{"formula": "hexagonal WO₃", "sg": "P6/mmm, No. 191", "xc": "DFT-PBE", "volume of the conventional unit cell (Z = 3) [Å³]": 183.5}
{"formula": "UB₂O₆", "sg": "C2, No. 5", "xc": "r2SCAN+rVV10", "unit-cell volume [Å³]": 224.8, "number of formula units Z": 2}
{"formula": "HfSi3O8", "sg": "R3m", "xc": "DFT-PBEsol", "conventional cell volume (hexagonal axes) [Å³]": 717.9, "number of atoms in the cell": 36}
{"formula": "α-NbO₂", "sg": "I4₁/a, No. 88", "xc": "DFT-r2SCAN", "unit cell volume [Å³]": 1129, "number of formula units Z": 32}
{"formula": "Ba₂NiZn₃Si₂", "sg": "P3m1, No. 156", "xc": "r2SCAN+rVV10", "conventional cell volume [Å³]": 178.6, "number of formula units Z": 1}
{"formula": "NbVB₂", "sg": "Amm2, No. 38", "xc": "PET-OMat-S (machine-learned potential)", "cell volume (Z = 2) [Å³]": 83.37, "volume per atom [Å³]": 10.42}
{"formula": "RhPt₂Cu₈", "sg": "C2/m, No. 12", "xc": "DFT-r2SCAN", "unit-cell volume [Å³]": 274.8, "number of atoms in the cell": 22, "volume per atom [Å³]": 12.49}
{"formula": "Fe₃Pt₅CoNi", "sg": "Pm, No. 6", "xc": "EAM (force field)", "conventional cell volume [Å³]": 128.0, "number of atoms in the cell": 10}
{"formula": "SnZnO2", "sg": "P21/m", "xc": "DFT (LDA)", "conventional cell volume (Z = 2) [Å³]": 115.0}
{"formula": "Pd4Au3Zn", "sg": "I4/mmm", "xc": "DFT-r2SCAN", "cell volume V (Z = 2) [Å³]": 251.5}
{"formula": "Sn₂Pt₂S₇Se", "sg": "Cm, No. 8", "xc": "r2SCAN+D3(BJ)", "volume of the conventional unit cell (24 atoms) [Å³]": 520.7, "volume per atom [Å³]": 21.70}
{"formula": "BaCaZr2O6", "sg": "Amm2", "xc": "DFT-PBEsol", "cell volume [Å³]": 286.0, "number of formula units Z": 2}